First-principles data

| crystal | space group | system | theory | remark | result |
|---|---|---|---|---|---|
| Ac₂OsO₆ | P2₁/c | - | DFT-r2SCAN | - | E above hull 6 meV/atom; cohesive energy (E_coh) 6.21 eV per atom; mass per unit volume 8.59 g cm⁻³; ΔE_f with SOC -2.635 eV per atom |
| Sr₂TaN₃ | C2/c | sulfur substituting for nitrogen, 8f site, fractional coordinates 0.17, 0.34, 0.37 | r²SCAN with HSE06 band edges | - | zero-phonon transition energy for hole capture by the q = 0 defect 2.50 eV; relaxation energy for hole capture in charge state 0 0.81 eV; mean phonon energy E_ph for capture of a hole by the 0 charge state 48 meV; lower-bound Huang-Rhys factor for capture of a hole by the defect with charge 0 16.8; peak photon energy emitted if hole capture by the 0 charge state is radiative 1.69 eV |
| SrYAg2 | Amm2 | - | DFT-r2SCAN | - | reflectance at a wavelength of 450 nm 45 %; reflectance at a wavelength of 550 nm 56 %; reflectance at a wavelength of 633 nm 63 %; reflectance at a wavelength of 650 nm 64 % |
| RbCrSe₂ | R3̄m | - | r²SCAN+rVV10 | - | minimum Cr–Se interatomic distance 2.58 Å; minimum Rb–Se interatomic distance 3.34 Å |
| Sr₂AgBi | Fm3̄m | free holes | HSE06 + SOC | - | S (900 K, doping 1e+18 cm⁻³) -37 uV/K; S (900 K, doping 1e+19 cm⁻³) -24 uV/K; S (900 K, doping 1e+20 cm⁻³) 81 uV/K; S (900 K, doping 1e+21 cm⁻³) 86 uV/K |
| CuVS₂ | P6₃/mmc | - | DFT-r2SCAN | - | in-plane electron effective mass m*_ab 0.35 m_e; electron effective mass along [001] 0.27 m_e |
| MgCd2S3 | P3m1 | -1% biaxial strain in the (0001) plane | DFT-PBEsol | - | frequency of the lowest Γ-point optical mode (negative values denote imaginary frequencies) 26.98 cm⁻¹; mean clamped-ion dielectric constant 5.442; isotropically averaged refractive index n(λ → ∞) 2.333 |
| C₉H₇N₃ | P1̄ | - | r²SCAN+rVV10 | - | electron band mass 2.10 m_e |
| BaZn₂Ga | Amm2 | - | DFT-r2SCAN | - | small-sphere absorption in water over the 400–700 nm range 14 μm²/μm³; small-sphere absorption in water over the 700–1350 nm range 6.3 μm²/μm³ |
| Zn₃La on SiO₂ | - | - | r²SCAN with HSE06 band edges | a learned potential made the glass; doubtful | p-type Schottky barrier 5.98 eV |
| P21/c Mg3P2O8(011) on F-43m BN(110) | - | - | r²SCAN+rVV10 with HSE06 band edges | - | VBM of Mg₃P₂O₈ relative to BN -1.62 eV; CBM of Mg₃P₂O₈ relative to BN -0.172 eV |
| Ni2FeAsO6 | R3 | at 600 K | r²SCAN+U | - | percentage ratio of third-order to harmonic forces under classical thermal sampling 19; percent 4-phonon contribution to τ⁻¹ of heat-carrying phonons 7; tunnelling contribution as a percentage of thermal conductivity 8 |